Computed values

Ag₂YLa (#225) | r2SCAN+SOC | conventional cell volume (Z = 4) 414.3 Å³ | volume per atom 25.89 Å³